Computed values

Task: estimate the r2SCAN meta-GGA result for orthorhombic intermetallic ZrPt₂Al₄ [Pnma, No. 62].
Answer: real part of the dielectric function at 633 nm 4.2 and imaginary permittivity ε″ at 633 nm 20

Task: estimate the r2SCAN meta-GGA result for tetragonal intermetallic Ir₃ZnIn₂ [P4/mmm, No. 123].
Answer: real part of the dielectric function at 633 nm 0.33 and imaginary permittivity ε″ at 633 nm 19

Q: What does r2SCAN meta-GGA give for tetragonal intermetallic Y₃Au₂In [P4/mmm, No. 123]?
A: The real part of the dielectric function at 633 nm is -2.0 and the imaginary permittivity ε″ at 633 nm is 14.

Task: estimate the r2SCAN meta-GGA result for monoclinic intermetallic La₈Ag₂Au [C2/m, No. 12].
Answer: real part of the dielectric function at 633 nm -14 and imaginary permittivity ε″ at 633 nm 22

Task: estimate the r2SCAN meta-GGA result for monoclinic intermetallic PtAuZn₆ [C2/m, No. 12].
Answer: real part of the dielectric function at 633 nm -19 and imaginary permittivity ε″ at 633 nm 21

Q: What does r2SCAN meta-GGA give for Ba2PdPt [P21/m]?
A: The real part of the dielectric function at 633 nm is 4.4 and the imaginary permittivity ε″ at 633 nm is 11.

Task: estimate the r²SCAN+rVV10 result for rhombohedral La₂SbP [R3̄m, No. 166].
Answer: real part of the dielectric function at 633 nm 7.1 and imaginary permittivity ε″ at 633 nm 7.9

Q: What does r2SCAN meta-GGA give for hexagonal intermetallic Y₂MgRu₃ [P6₃/mmc, No. 194]?
A: The real part of the dielectric function at 633 nm is -2.7 and the imaginary permittivity ε″ at 633 nm is 23.

Task: estimate the r2SCAN meta-GGA result for hexagonal tantalum zinc carbide (Ta₃ZnC₂) [P6₃/mmc, No. 194].
Answer: real part of the dielectric function at 633 nm 5.5 and imaginary permittivity ε″ at 633 nm 30

Q: What does r2SCAN meta-GGA give for tetragonal intermetallic Mg₄RhGa [I4/mcm, No. 140]?
A: The real part of the dielectric function at 633 nm is -11 and the imaginary permittivity ε″ at 633 nm is 17.

Q: What does r²SCAN+rVV10 give for monoclinic intermetallic BaNiIn [P2₁/m, No. 11]?
A: The real part of the dielectric function at 633 nm is -0.01 and the imaginary permittivity ε″ at 633 nm is 14.

Q: What does r2SCAN meta-GGA give for hexagonal intermetallic Mg₂NiAl₃ [P6₃/mmc, No. 194]?
A: The real part of the dielectric function at 633 nm is -11 and the imaginary permittivity ε″ at 633 nm is 33.

Task: estimate the r2SCAN meta-GGA result for monoclinic intermetallic Ca₄Cu [C2/m, No. 12].
Answer: real part of the dielectric function at 633 nm -9.0 and imaginary permittivity ε″ at 633 nm 4.1

Q: What does r2SCAN meta-GGA give for tetragonal intermetallic Y₅PtAg₄ [P4/mmm, No. 123]?
A: The real part of the dielectric function at 633 nm is -3.9 and the imaginary permittivity ε″ at 633 nm is 5.9.

Task: estimate the r2SCAN meta-GGA result for rhombohedral intermetallic LaPt₂Cu [R3̄m, No. 166].
Answer: real part of the dielectric function at 633 nm 4.0 and imaginary permittivity ε″ at 633 nm 23

Q: What does r2SCAN meta-GGA give for orthorhombic protactinium iron boride (PaFe₂B₆) [Immm, No. 71]?
A: The real part of the dielectric function at 633 nm is 5.6 and the imaginary permittivity ε″ at 633 nm is 26.